an independent-particle absorption spectrum (r2SCAN+rVV10, shifted to HSE06's gap) gives AsPS3 [R3m, #160] a limiting solar efficiency of a film 50 nm thick of 27.4 %, a birefringence at 589 nm of 1.623, a refractive index at 589 nm of 6.36 and a computed height of the onset of absorption above the band gap of 0.09 eV.